{"formula": "Ca2AgBiSe4", "sg": "P2/m", "xc": "hybrid DFT (HSE06)", "theoretical Eg^dir [eV]": 1.57, "theoretical energy gap including spin-orbit interaction [eV]": 1.01, "theoretical spin-orbit-corrected direct band-gap energy [eV]": 1.01}